Formula; Space group; Case; Method; Median mean free path of heat-carrying phonons [nm]; Median velocity of the phonons responsible for heat conduction [km/s]; Median phonon scattering time for heat-carrying modes [ps]
Na3CaMg3AlF14; R-3m; at 300 K; r2SCAN; 6.4; 3.3; 1.7
half-Heusler ErNiSb; F-43m; at 300 K; r2SCAN; 36; 2.4; 17
orthorhombic Ce₄O₄S₃; Pbam; absolute temperature 300 K; r2SCAN; 19; 2.3; 7.8
tetragonal La₂Zr₂O₅S₂; I4/mmm; absolute temperature 600 K; r2SCAN; 24; 3.0; 7.4
tetragonal AlTaO₄ (aluminum orthotantalate); I4₁md; absolute temperature 300 K; r2SCAN; 38; 3.0; 11
rhombohedral NiGeF₆; R3̄; absolute temperature 300 K; r2SCAN+U; 29; 3.3; 9.4
rhombohedral CsPt₂Se₃; R3̄m; absolute temperature 300 K; r2SCAN+rVV10; 24; 1.4; 16
trigonal BiPtAlO₆; P3̄1c; absolute temperature 600 K; r2SCAN; 39; 3.1; 11